Ca3PtIn3Si2 in P-62m by DFT (r2SCAN) -> CIELAB lightness 79, a* (CIELAB colour) -1, CIELAB b* -2, CIELAB chroma 2